MnSnNi₁₀ (space group #12) / r2SCAN+rVV10 / cell volume V (24 atoms) 271.8 Å³
Hf₄Sn₃Ge (space group #215) / r2SCAN / volume of the conventional unit cell 262.2 Å³ / number of formula units Z 1 / volume per atom 32.78 Å³
BaCaTi₂O₆ (space group #8) / SevenNet-l3i5 (machine-learned potential) / unit cell volume 253.9 Å³ / number of atoms in the cell 20
Na₂H₂Te (space group #15) / HSE06 / cell volume V 402.7 Å³ / number of atoms in the cell 20 / volume per atom 20.14 Å³